DFT results

| Compound | Symmetry | Functional | Cell volume V (Z = 1) [Å³] |
|---|---|---|---|
| LaZn5 | P6/mmm | GGA-PBE | 107.2 |